[DFT-r2SCAN] calcium fluorosilicate (CaSiF6) (Fm-3m) (remark: has imaginary modes): electronic permittivity = 1.78, refractive index = 1.34, birefringence = 0.000, reflectance below the gap = 0.021, electronic polarisability = 6.02 Å³ per formula unit, highest polar longitudinal frequency = 836 cm-1
[DFT-HSE06] BaAg2MnV2O8 (P-3): electronic permittivity = 4.25, refractive index = 2.06, birefringence = 0.014, reflectance below the gap = 0.120, electronic polarisability = 24.2 Å³ per formula unit
[DFT-r2SCAN] NaMg(SO4)F (C2/c): electronic permittivity = 2.28, ionic permittivity = 6.92, refractive index = 1.51, birefringence = 0.016, reflectance below the gap = 0.041, electronic polarisability = 6.53 Å³ per formula unit
[DFT-r2SCAN] LiErW2O8 (P2/c): electronic permittivity = 4.07, refractive index = 2.02, birefringence = 0.080, reflectance below the gap = 0.114, electronic polarisability = 17.3 Å³ per formula unit
[r²SCAN and HSE06] La6FeSn2S14 (P3): electronic permittivity = 6.28, ionic permittivity = 12.0, refractive index = 2.51, birefringence = 0.001, reflectance below the gap = 0.185, electronic polarisability = 85.3 Å³ per formula unit
[DFT-HSE06] MnInAlS4 (I-4): electronic permittivity = 4.88, refractive index = 2.21, birefringence = 0.021, reflectance below the gap = 0.142, electronic polarisability = 21.9 Å³ per formula unit
[DFT-HSE06] Lu4Zr3O12 (P1): electronic permittivity = 4.06, refractive index = 2.01, birefringence = 0.042, reflectance below the gap = 0.113, electronic polarisability = 29.0 Å³ per formula unit
[DFT-HSE06] Na6Be8O11 (P-1): electronic permittivity = 2.44, refractive index = 1.56, birefringence = 0.047, reflectance below the gap = 0.048, electronic polarisability = 19.8 Å³ per formula unit